Computed values

- V3Ir deposited on Ga2AsSb(001): r2SCAN interface energy E_int 1.49 J/m²
- Ti2Nb4C3As3 in No. 15: r2SCAN Ti 3d projected DOS at the Fermi level (states/eV per Ti atom) 0.43, Nb 4d projected DOS at the Fermi level (states/eV per Nb atom) 0.39, C 2p projected DOS at the Fermi level (states/eV per C atom) 0.053, As 4s projected DOS at the Fermi level (states/eV per As atom) 0.011, As 4p projected DOS at the Fermi level (states/eV per As atom) 0.085
- BaCu2Ga in R-3m: optB86b-vdW density of states within about 0.2 eV of the Fermi energy 0.540 states/eV per atom, mean Fermi speed 5.479 10⁵ m/s
- Pb3Ga3SbSi2O14 in No. 150: r2SCAN electron occupation of the 6s subshell per lead atom 1.9, occupied Pb 6s band centre relative to the VBM -5.15 eV, electron occupation of the 6p subshell per lead atom 0.8, occupied Pb 6p band centre relative to the VBM -3.05 eV, electron occupation of the 4s subshell per gallium atom 0.5, occupied Ga 4s band centre relative to the VBM -6.38 eV
- Ca3BiAs in No. 59, T = 300 K: r2SCAN+rVV10 single-grain lattice thermal conductivity κ_l (a axis, 100 nm grain) 0.85 W m⁻¹ K⁻¹, phonon thermal conductivity in the b direction inside one 100 nm grain 0.90 W m⁻¹ K⁻¹, intragrain lattice thermal conductivity along c for a grain size of 100 nm 0.52 W m⁻¹ K⁻¹
- o-zirconium ruthenium phosphide(001) surface, Ru termination above P: r2SCAN work function φ 3.91 eV
- SrCaLaBiO6 in No. 7: r2SCAN maximum polar-mode LO frequency ω_LO 618 cm^-1
- BaMg8Al4 in No. 139, C in an interstitial position: r2SCAN relaxation volume of one C interstitial 4.5 Å^3, ΔM_tot of the cell on adding one C atom 0.00 μB
- IrTl electrode on a-Al2O3: r2SCAN with HSE06 band edges (remark: a learned potential made the glass; doubtful) p-type SBH 4.32 eV
- NbRu5RhAl5 in No. 119: SevenNet-l3i5 (machine-learned potential) lowest optical phonon frequency at Γ (imaginary shown as negative) 87.63 cm^-1
- Sr3Ag3Al2 in No. 62: r2SCAN D(E_F) 0.56 per eV per atom
- Y6Ge2PSe3 in C2/m: r2SCAN (remark: metallic, and in good metals electrons carry most of the heat) Pugh ratio (K/G) 1.46, longitudinal sound velocity 5.23 km/s, shear wave velocity 3.13 km/s, average sound speed v_avg 3.46 km/s, T_Debye 355 K, lower limit of lattice thermal conductivity 0.76 W m⁻¹ K⁻¹
- BaSrAuGe2Si in Fmmm: r2SCAN (remark: metallic, and in good metals electrons carry most of the heat) Pugh ratio (K/G) 1.42, longitudinal sound velocity 4.26 km/s, shear wave velocity 2.57 km/s, average sound speed v_avg 2.84 km/s, T_Debye 286 K, lower limit of lattice thermal conductivity 0.60 W m⁻¹ K⁻¹
- Sr4Fe3MoO12 in No. 229: r2SCAN+U pressure coefficient of the band gap dE_g/dP -13.7 meV/GPa, computed change in band gap per unit volumetric strain 2.24 eV, slope of ln(magnetic moment) vs. ln(volume) 0.09, B 164 GPa
- Ba3Ga2Al3 in No. 194: r2SCAN unsigned quadrupole coupling constant (QCC) of Al 3.16 MHz, highest Al NQR frequency 0.936 MHz
- FeSi-type chromium monosilicide: MACE-MPA-0 (machine-learned potential) heat of formation -0.31 eV per atom [experiment: formation enthalpy = -60.4 kJ/mol (298 K)]